DFT results

Within r2SCAN, DyCo2B2 (I4/mmm, #139) is found to have a 11 component of the elastic stiffness tensor in Voigt notation of 360 GPa, a 12 component of the elastic stiffness tensor in Voigt notation of 107 GPa, a 13 component of the elastic stiffness tensor in Voigt notation of 80.3 GPa, a 33 component of the elastic stiffness tensor in Voigt notation of 213 GPa, a 44 component of the elastic stiffness tensor in Voigt notation of 104 GPa and a 66 component of the elastic stiffness tensor in Voigt notation of 167 GPa. silver jarosite (AgFe3(SO4)2(OH)6) was studied in r2SCAN+U and HSE06, where its highest polar LO phonon frequency equals 3588 1/cm.